Calculated properties

According to r2SCAN+rVV10, Ge1 I6 Na2 Sr1 (space group R3) has an electrons per atom (filled shells, Ge 4s) of 2.0, a band centre from the valence band top (filled shells, Ge 4s) of -6.16 eV, an electrons per atom (filled shells, Ge 4p) of 1.8, an electrons per atom (filled shells, I 5p) of 5.5 and a band centre from the valence band top (filled shells, I 5p) of -1.34 eV.

At the r2SCAN+U+rVV10 level, Tl3Cu2NiBr9 (space group P-3m1) shows a states at the Fermi level of 0.28 per eV per atom.

At the MACE-MPA-0 (machine-learned potential) level, Pt1 Se1 Te1 (space group P3m1) shows a highest zone-centre vibration of the computed cell of 175.4 cm⁻¹.

At the r2SCAN+rVV10 level, C22H32N6O6 (space group P-1) shows an electron mass (at 6° from [1−10]) of 7.3 m_e, an electron mass (at 17° from [110]) of 22 m_e and an electron mass (at 18° from the normal to the ab plane) of 43 m_e.

According to r2SCAN+rVV10, the Bi(0001)/AlF3(01−12) interface (remark: this method failed a lab check: a work of adhesion's change between two substrates) has a work of separation of 0.23 J/m², a work of adhesion (at most twice the metal's surface energy) of 0.23 J/m² and a contact angle of 105 degrees.

At the r2SCAN+rVV10 level, C6 Cl2 Fe1 O3 S1 (space group P-1) shows a magnetic moment of 0.0 μB/atom.

According to HISS, Pd2 Pt1 Ta1 (space group P4/mmm) (at the lattice parameters of VPd2Pt) has a lowest optical phonon at the zone centre (negative if imaginary) of 108.4 cm⁻¹.

According to DFT (r2SCAN), ilmenite-type ZnSnO3 has an elastic constant (C11) of 311 GPa, an elastic constant (C12) of 156 GPa, an elastic constant (C13) of 101 GPa, an elastic constant (C33) of 228 GPa, an elastic constant (C44) of 29.4 GPa and an elastic constant (C14) of 17.8 GPa.

At the hybrid DFT (HSE06) level, Cr1 Fe1 Mg14 O16 (space group Pmmm) shows a calculated band gap of 2.7 eV.

According to r2SCAN with HSE06 band edges, Cr on Sn's site in Be2SnSiAs4 (space group I-4) (in the growth that favours it most) has a formation energy with Fermi level at valence band top (charge 0) of 1.26 eV, a formation energy with Fermi level at valence band top (charge -1) of 1.95 eV and a formation energy with Fermi level at valence band top (charge -2) of 3.27 eV.

At the DFT (r2SCAN) level, MoNi3 (space group Pmmn) (-2.4% biaxial strain in the (010) plane) shows a lattice constant a of 4.097 Å, a lattice constant b of 5.088 Å, a lattice constant c of 4.313 Å, a density of 10.05 g/cm³, a mean distance to the nearest neighbour of 2.474 Å and a shortest distance from Ni to its first shell of neighbours of 2.468 Å. When MoNi3 (oP8, Pmmn) is measured, a = 5.06 Å (on the paper's own axes).

According to DFT (r2SCAN), Hf1 Ir6 Si4 (space group P-6m2) has a reflectance (450 nm) of 44 %, a reflectance (550 nm) of 49 %, a reflectance (633 nm) of 50 % and a reflectance (650 nm) of 50 %.